First-principles data

Crystal; Space group; Case; Method; Remark; Result
Fm-3m SrO(100) on Fm-3m MgO(100); -; -; r2SCAN+rVV10 with HSE06 band edges; -; "valence band offset of SrO with respect to MgO 0.454 eV; conduction band offset of SrO with respect to MgO -1.46 eV"
dipotassium tetrabromopalladate (K2PdBr4); P4/mmm; (111)-oriented surface, Br-terminated, with K2PdBr2 beneath; r2SCAN+rVV10; -; direction-averaged surface stress (tensile positive) 0.1 N/m
CaLaCu4; Imm2; -; DFT-r2SCAN; -; atomic volume 19.1 Å^3/atom
In5Se6; C2/m; -; r2SCAN+rVV10; -; N(E_F) 0.21 per eV per atom
ZrPN3; C2/c; hole-type charge carriers; HSE06+SOC; -; "S (900 K, doping 1e+18 cm⁻³) 714 μV K⁻¹; S (900 K, doping 1e+19 cm⁻³) 516 μV K⁻¹; S (900 K, doping 1e+20 cm⁻³) 320 μV K⁻¹; S (900 K, doping 1e+21 cm⁻³) 144 μV K⁻¹"
Rb2TcF6; P-3m1; -; DFT-r2SCAN; -; "vibrational free energy at 50 K 43 meV per atom; vibrational free energy at 100 K 39 meV per atom; vibrational free energy at 200 K 21 meV per atom; vibrational free energy at 298 K -7 meV per atom; vibrational free energy at 600 K -132 meV per atom; vibrational free energy at 1000 K -356 meV per atom"
Sr8Rh3RuO16; I-4; -; DFT-r2SCAN; -; "logarithmic derivative of the magnetic moment with respect to volume 0.04; bulk modulus of elasticity 137 GPa"
antiperovskite Ca3SnO; Pm-3m; free carriers (electrons); r2SCAN+SOC; The undoped crystal's own electrons and holes change the coefficient by 10 μV/K or more up to 10¹⁸ per cm³ at 300 K, up to 10¹⁹ at 600 K and up to 10²⁰ at 900 K, and the second set's often at heavier doping and lower temperature too. Those values hang on the gap, and on giving electrons and holes the same relaxation time. r2SCAN usually makes a gap too narrow. HSE06 gives these bands a gap of 0.23 eV; "S (600 K, doping 1e+18 cm⁻³) -29 μV K⁻¹; S (600 K, doping 1e+19 cm⁻³) -125 μV K⁻¹; S (600 K, doping 1e+20 cm⁻³) -97 μV K⁻¹"
zirconium(IV) molybdate (ZrMo2O8); C2/m; -; r2SCAN+rVV10 and r2SCAN; -; "ν of the strongest IR band 725 cm-1; band strength A of the most intense IR absorption 5349 km/mol; infrared intensity sum 16117 km/mol; wavenumber of the highest-lying longitudinal polar phonon 991 cm-1"
CuIn2; I4_1/acd; -; DFT-PBEsol; -; density of states within about 0.4 eV of the Fermi energy 0.303 states/eV per atom
Pt3RhCu2Al6; I4mm; +2% biaxial strain in the (001) plane; DFT-r2SCAN; -; strain component in the direction normal to (001) -2.201 %
Ba6SbAs2I3; C2/m; -; r2SCAN+rVV10; -; "4s-projected electron count per As site in the occupied bands 1.8; arsenic 4s band centre (filled states only, valence band top at zero) -8.37 eV; 4p-projected electron count per As site in the occupied bands 5.0; arsenic 4p band centre (filled states only, valence band top at zero) -0.43 eV; 5p-projected electron count per I site in the occupied bands 5.7; iodine 5p band centre (filled states only, valence band top at zero) -3.61 eV"